DFT results

compound  functional  remark  vibrational entropy S$_{vib}$ at 300 K [k_B per atom]  vibrational zero-point energy [meV/atom]
amorphous Ge19Te44S37  r2SCAN+rVV10  a learned potential made the glass; the alloy has partly unmixed  4.83  30.7
Hf$_{0.67}$Si$_{0.28}$Al$_{0.05}$O$_{0.79}$N$_{0.79}$ glass  r2SCAN+rVV10  a learned potential made the glass  2.16  80.0